Calculated properties

crystal & space group & case & theory & remark & result \\
\hline
AgNi2F6 & P42/mnm & - & r²SCAN+U & - & distance to the next valence band of its spin 0.11 eV \\
ErBiW$_2$O$_9$ & Pnma & - & r2SCAN & 4f levels left out & energy above hull 2 meV/atom; density 8.36 g/cm³; formation energy with spin-orbit coupling -2.473 eV/atom \\
film of hexagonal MoS$_2$(0001) on ScVO$_4$(101) & - & - & r²SCAN+rVV10 & - & work of separation 0.39 J/m²; shortest distance across 2.95 Å; interface dipole -0.09 eV \\
Pd$_3$CuAg$_2$ & P-3m1 & - & r2SCAN & - & mean interband ε2 from 800 to 2500 nm 24 \\
LiSc$_2$Mg$_8$ & I4/mmm & - & r2SCAN & - & density 1.98 g/cm³; energy above competing phases 9 meV/atom; cohesive energy 2.15 eV/atom; states at Fermi level 0.58 per eV per atom \\
MgZnO$_2$ & R-3m & Zn$_{\mathrm{Mg}}$, Δμ at the growth limit of lowest defect ΔH$_f$ & r²SCAN with HSE06 band edges & - & formation energy with Fermi level at valence band top (charge +1) -0.28 eV; formation energy with Fermi level at valence band top (charge 0) 0.30 eV \\
CsNaTiS$_3$ & C2/c & - & r²SCAN+rVV10 shifted to the HSE06 gap & - & calculated onset above band gap 0.00 eV; onset of direct absorption at 10 per μm 2.78 eV; direct absorption at 589 nm 0.00 per μm; efficiency of an ideal solar cell 0.5 μm thick by direct absorption 15.7 % \\
Sc2Co7 & C2/m & - & r²SCAN + spin-orbit coupling & - & spin magnetisation 1.04 T \\
KScTl$_2$I$_6$ & R3 & neutral Tl$_{\mathrm{i}}$, calculated in a cell of 30 atoms & r2SCAN & - & net spin moment of the cell 1 μB; largest spin moment on one atom 0.574 μB \\
Ba$_2$LaBiO$_6$ & C2/m & K$_{\mathrm{Ba}}$ & HSE06 & - & transition level above valence band (+2/+1) 0.66 eV; transition level below conduction band (+2/+1) 2.84 eV; transition level above valence band (+1/-1) 0.88 eV; transition level below conduction band (+1/-1) 2.62 eV \\
Zn$_2$O(SO$_4$) & C2/m & - & r2SCAN & - & nearest neighbours (S–O) 1.46 Å; nearest neighbours (Zn–O) 1.87 Å \\
Al$_3$PS$_3$ & Pmn2$_1$ & - & r²SCAN+rVV10 & - & shear modulus 29 GPa; Young's modulus 72 GPa \\
Sr$_2$MgZn$_5$ & Cmcm & - & r2SCAN & - & nearest neighbours (Zn–Zn) 2.58 Å; nearest neighbours (Mg–Zn) 2.81 Å; nearest neighbours (Sr–Zn) 3.24 Å \\
Nd2WO6 & P212121 & - & r2SCAN & - & hole Frohlich coupling 8.86; mean longitudinal polar phonon 68 meV \\
zinc tin phosphide & P-4m2 & n-type conduction & r²SCAN + spin-orbit coupling & The undoped crystal's own electrons and holes change the coefficient by 10 μV/K or more up to 10¹⁸ per cm³ at 900 K, and the second set's often at heavier doping and lower temperature too. Those values hang on the gap, and on giving electrons and holes the same relaxation time. r2SCAN usually makes a gap too narrow. HSE06 gives these bands a gap of 1.27 eV & Seebeck coefficient at 600 K (doping 1e+18 per cm³) -452 μV/K; Seebeck coefficient at 600 K (doping 1e+19 per cm³) -260 μV/K; Seebeck coefficient at 600 K (doping 1e+20 per cm³) -108 μV/K \\
NiAuIn2 & - & (11-20) film, about 8 Å thick, with Al for the outermost In & r2SCAN & - & work function 4.42 eV \\